First-principles data

Calculations on Pb at the Bi position (PbBi) in MgBi2O4 (C2/m) (growth conditions giving the lowest defect formation energy) with r²SCAN with HSE06 band edges yield a formation energy with Fermi level at valence band top (charge 0) of 1.07 eV and a formation energy with Fermi level at valence band top (charge -1) of 2.15 eV. With r²SCAN+rVV10 with HSE06 band edges, we obtain for N at the Se position (NSe) in AlHg2CuSe4 (I-4) (growth conditions giving the lowest defect formation energy) a formation energy with Fermi level at valence band top (charge +1) of 4.16 eV, a formation energy with Fermi level at valence band top (charge 0) of 3.47 eV and a formation energy with Fermi level at valence band top (charge -1) of 3.50 eV. With r²SCAN with HSE06 band edges, we obtain for Ge on B's site in BaBPO5 (P3221) (in the growth that favours it most) (remark: further charges may be stable) a formation energy with Fermi level at valence band top (charge 0) of 2.31 eV and a formation energy with Fermi level at valence band top (charge -1) of 5.72 eV. Calculations on Li on Ca's site in Ca(OH)Cl (P63mc) (in the growth that favours it most) with r²SCAN with HSE06 band edges yield a formation energy with Fermi level at valence band top (charge +1) of 1.36 eV, a formation energy with Fermi level at valence band top (charge 0) of 2.71 eV and a formation energy with Fermi level at valence band top (charge -1) of 3.69 eV. With r²SCAN with HSE06 band edges, we obtain for a native N interstitial (N_i) in TaSr2N3 (C2/c) (growth conditions giving the lowest defect formation energy) (remark: further charges may be stable) a formation energy with Fermi level at valence band top (charge -3) of 10.40 eV. Calculations on a missing B atom (VB) in B2CS (I-42d) (growth conditions giving the lowest defect formation energy) with r²SCAN with HSE06 band edges yield a formation energy with Fermi level at valence band top (charge -3) of 9.15 eV. With r²SCAN with HSE06 band edges, we obtain for I at the Te position (ITe) in Nb3Sb2Te5 (I-43m) (Wyckoff position 12d at (0.25, 0.5, 0), chemical potential limit that minimizes the defect formation energy) a formation energy with Fermi level at valence band top (charge +1) of 0.78 eV and a formation energy with Fermi level at valence band top (charge 0) of 2.02 eV. Calculations on Mg at the Al position (MgAl) in rock-salt AlN (growth conditions giving the lowest defect formation energy) with r²SCAN with HSE06 band edges yield a formation energy with Fermi level at valence band top (charge 0) of 1.89 eV and a formation energy with Fermi level at valence band top (charge -1) of 1.95 eV. Calculations on C at the P position (CP) in Ca6Sb2AsP (P21/c) (growth conditions giving the lowest defect formation energy) with r²SCAN+rVV10 with HSE06 band edges yield a formation energy with Fermi level at valence band top (charge +1) of 2.44 eV, a formation energy with Fermi level at valence band top (charge 0) of 2.64 eV and a formation energy with Fermi level at valence band top (charge -1) of 3.41 eV. With r²SCAN with HSE06 band edges, we obtain for a missing O atom (VO) in MgSrP3O2N5 (P21/c) (crystallographic site 4e at (0.28, 0.55, 0.45), synthesis conditions most favoring the defect) (remark: further charges may be stable) a formation energy with Fermi level at valence band top (charge +2) of -1.47 eV, a formation energy with Fermi level at valence band top (charge +1) of -0.07 eV and a formation energy with Fermi level at valence band top (charge 0) of 1.35 eV. With r²SCAN with HSE06 band edges, we obtain for a missing Pt atom (VPt) in PtSm2BaO5 (P4/mbm) (growth conditions giving the lowest defect formation energy) (remark: further charges may be stable) a formation energy with Fermi level at valence band top (charge +2) of 2.51 eV, a formation energy with Fermi level at valence band top (charge 0) of 2.96 eV and a formation energy with Fermi level at valence band top (charge -2) of 3.90 eV. Calculations on F at the O position (FO) in TaMgLaSrO6 (Pc) (under growth conditions most conducive to the defect, on the 2a site at (0.0, 0.48, 0.79)) with r²SCAN with HSE06 band edges (remark: further charges may be stable) yield a formation energy with Fermi level at valence band top (charge +1) of -3.57 eV and a formation energy with Fermi level at valence band top (charge 0) of 1.33 eV. Calculations on interstitial H in Cu3In2GaSe6 (C2) (in the growth that favours it most) with r²SCAN with HSE06 band edges (remark: further charges may be stable) yield a formation energy with Fermi level at valence band top (charge +1) of 1.10 eV and a formation energy with Fermi level at valence band top (charge -1) of 2.91 eV. Calculations on a missing S atom (VS) in SnAg2SeS2 (Cmc21) (growth conditions giving the lowest defect formation energy) with r²SCAN+rVV10 with HSE06 band edges (remark: further charges may be stable) yield a formation energy with Fermi level at valence band top (charge 0) of 0.84 eV. With r²SCAN with HSE06 band edges, we obtain for As at the Si position (AsSi) in barium tetragermanate-type BaSi4O9 (P321) (under growth conditions most conducive to the defect, on the 1a site at (0, 0, 0)) a formation energy with Fermi level at valence band top (charge +1) of -2.29 eV, a formation energy with Fermi level at valence band top (charge 0) of 1.86 eV and a formation energy with Fermi level at valence band top (charge -1) of 5.40 eV. Calculations on antisite As on the In sublattice (AsIn) in ordered In0.75Al0.25As (P-43m) (growth conditions giving the lowest defect formation energy) with r²SCAN+rVV10 with HSE06 band edges yield a formation energy with Fermi level at valence band top (charge +2) of 0.40 eV, a formation energy with Fermi level at valence band top (charge +1) of 0.74 eV, a formation energy with Fermi level at valence band top (charge 0) of 1.48 eV and a formation energy with Fermi level at valence band top (charge -1) of 3.20 eV.